DFT results

formula & symmetry & method & formation enthalpy [eV per atom] \\
\hline
Cd3SnSTe3 & P3m1, No. 156 & PET-OMat-S (machine-learned potential) & -0.41 \\
Mn3Fe & Cmmm & r²SCAN & 0.09 \\
LaBiO2Se & Amm2 & r²SCAN & -2.20 \\
C11H12CoN2O4 & P-1, No. 2 & r2SCAN+rVV10 & -0.34 \\
SrB4Se7 & Pmn21 & r²SCAN & -0.53 \\
InY2 & P6_3/mmc, No. 194 & r²SCAN & -0.50 \\
AcInBi2 & P4/mmm & r2SCAN+rVV10 & -0.61 \\
TaPdPtCu & I-4m2 & r²SCAN & -0.48 \\